{"compound": "BaPo", "space_group": "Fm-3m", "system": "(100) surface", "method": "r2SCAN+rVV10", "E_surf [J/m2]": 0.36}
{"compound": "NpAuFrSe3", "space_group": "Cmcm", "method": "r2SCAN+rVV10", "saturation magnetisation μ_0M_s [T]": 0.19}
{"compound": "GaCu2SeS2", "space_group": "Cc", "method": "DFT (r2SCAN)", "avg. Bader charge (Cu) [e]": 0.56, "avg. Bader charge (Ga) [e]": 1.22, "avg. Bader charge (Se) [e]": -0.63, "avg. Bader charge (S) [e]": -0.85}
{"compound": "Al3OsCo2", "space_group": "P-3m1", "method": "DFT (r2SCAN)", "remark": "the magnetic order is undecided", "magnetization M [Bohr magnetons per atom]": 0.00}
{"compound": "VSc2O5", "space_group": "I-4", "method": "hybrid DFT (HSE06)", "remark": "doubtful: it includes the strain energy of another functional's geometry", "formation enthalpy [eV atom⁻¹]": -3.35}
{"compound": "Sb(0001) in contact with rock salt-structured SrO(001)", "method": "r2SCAN+rVV10", "interfacial distance [Å]": 3.39}
{"compound": "Y9In3C2", "space_group": "P-3m1", "method": "DFT (r2SCAN)", "shear modulus G [GPa]": 51.8, "Young's modulus E [GPa]": 123, "lateral contraction ratio ν": 0.19, "crystallographic density Dx [g/cm³]": 5.47, "bulk modulus [GPa]": 66.5, "elastic anisotropy index Aᵁ": 0.04}
{"compound": "CdGa3", "space_group": "P4/mmm", "method": "rSCAN", "mean density of states in a window of roughly ±0.2 eV centred on EF [states/eV per atom]": 0.339, "mean Fermi velocity ⟨vF⟩ [10⁵ m/s]": 14.17}